DFT results

With DFT-r2SCAN, we obtain for CoFeNb₂ [Cm] a magnetic moment per formula unit of 1.10 μB. Calculations on CoCuIn₂ [Imm2] with DFT-HSE06 (remark: doubtful: the cell isn't fully relaxed; another spin order may be lower) yield a magnetic moment per formula unit of 1.92 μB. With DFT-HSE06, we obtain for Fe₂O₃ [C2/m] a magnetic moment per formula unit of 2.5 μB. With DFT-r2SCAN, we obtain for NSnTi₂ [P6₃/mmc] a magnetic moment per formula unit of 0.00 μB. Calculations on GdGa3O6 [R3] with DFT (LDA) (remark: another spin order may be lower) yield a magnetic moment per formula unit of 7.0 μB. Calculations on ErHOSe [Pnnm] with r2SCAN+rVV10 (remark: 4f moments left out) yield a magnetic moment per formula unit of 0.00 μB. Calculations on Zn9Al4Sb4Se9 [I-4] with DFT-r2SCAN yield a magnetic moment per formula unit of 0.00 μB. Calculations on Co₂Hf₂InIr₂Zn [P-4m2] with DFT-r2SCAN (remark: other calculations of this phase find no net moment) yield a magnetic moment per formula unit of 1.96 μB.